First-principles data

* amorphous SiO₂/HfO₂ gate stack with 75% Ba–25% Tl oxide dipole layer: r2SCAN (remark: a learned potential made the glass) thickness added by the inserted layer 2.99 Å, E_form per cation w.r.t. crystalline oxide -1.21 eV